Fe2Ni5Rh4 (C2/m)
functional: r2SCAN
field gradient Vzz (Fe): -0.43 ×10²¹ V/m²
field gradient's asymmetry (Fe): 0.97

monoclinic La$_{2}$PtSi$_{2}$ (C2/m)
functional: r2SCAN
plasma frequency: 1.90 eV
rms Fermi velocity: 2.76 ×10⁵ m/s
resistivity times mean free path: 41.4 ×10⁻¹⁶ Ω m²
lowest plasma frequency: 1.49 eV
highest plasma frequency: 2.11 eV
resistivity times mean free path along best axis: 34.6 ×10⁻¹⁶ Ω m²

orthorhombic MoBr$_{3}$ (molybdenum tribromide) (Pmmn)
functional: r²SCAN+D3
formation energy: -0.76 eV per atom
experiment: MoBr3 (phase not stated): formation enthalpy -283.7 kJ/mol (298.15 K, equilibrium measurements)

orthorhombic LiUNpSe$_{4}$ (Imma)
functional: r²SCAN+rVV10
mean Bader charge (Li): 0.90 e
mean Bader charge (U): 1.97 e
mean Bader charge (Np): 1.81 e
mean Bader charge (Se): -1.17 e

NiP4 (P21/c)
functional: r2SCAN
interband ε2 (0.5 eV): 38
interband ε2 (0.75 eV): 26
interband ε2 (1 eV): 22
interband ε2 (1.25 eV): 16
interband ε2 (1.5 eV): 11
interband ε2 (2 eV): 8.7

tetragonal Zr$_{2}$TiPt (P4/mmm), using the Zr$_{2}$TiNi cell parameters
functional: HSE06
calculated band gap: 0.00 eV

alpha-Al2O3 (R-3c), Gd on Al's site
functional: r²SCAN with HSE06 band edges
emission width at 300 K (electron capture at charge +1): 0.90 eV

monoclinic PbCdOCl$_{2}$(0 1 0) slab (P2$_{1}$/c), t$_{film}$ = 12.1 Å
functional: PBEsol
surface energy: 0.18 J/m²

monoclinic FrAgCu$_{2}$Se$_{2}$ (C2/m), +1% biaxial strain parallel to (010)
functional: PBEsol
volume: 31.2 Å³ per atom

trigonal Ba$_{3}$SrTa$_{2}$O$_{9}$(01-12) slab (P-3m1), terminated by half a plane of O over Ta, from the bulk band edges
functional: HSE06
surface ionization energy: 6.19 eV

orthorhombic CaCuF$_{4}$ (Cmc2$_{1}$)
functional: r²SCAN+U
nearest neighbours (Cu–F): 1.89 Å
nearest neighbours (Ca–F): 2.29 Å

hexagonal TmAgSn (P6$_{3}$mc)
functional: HSE06
undoped conductivity over relaxation time (a, 300 K): 120 ×10¹⁸ per Ω m s
undoped conductivity over relaxation time (a, 600 K): 120 ×10¹⁸ per Ω m s
undoped conductivity over relaxation time (a, 900 K): 120 ×10¹⁸ per Ω m s
undoped conductivity over relaxation time (c, 300 K): 47 ×10¹⁸ per Ω m s
undoped conductivity over relaxation time (c, 600 K): 47 ×10¹⁸ per Ω m s
undoped conductivity over relaxation time (c, 900 K): 49 ×10¹⁸ per Ω m s

In2VTe4 (P-3m1), at 300 K
functional: r²SCAN+rVV10
cubic forces at classical thermal displacements percent of harmonic: 21
four phonon percent of heat carrying phonons scattering: 10
tunnelling percent of conductivity: 1

tetragonal Mg$_{4}$SnGe (P4/mmm)
functional: r2SCAN
elastic constant (C11): 106 GPa
elastic constant (C12): 19.4 GPa
elastic constant (C13): 23.9 GPa
elastic constant (C33): 104 GPa
elastic constant (C44): 42.7 GPa
elastic constant (C66): 40.2 GPa

trigonal Co$_{5}$Al$_{6}$(0001) slab (P-3m1)
functional: r2SCAN
adsorption energy of whole N2 in r2SCAN: -0.95 eV

tetragonal Pb$_{2}$NiO$_{3}$F (P4/nmm)
functional: LDA
remark: doubtful: the cells may be in different spin or electronic states, so their differences needn't come from the stated change
density of states within about 0.4 eV of the Fermi level: 0.372 states/eV per atom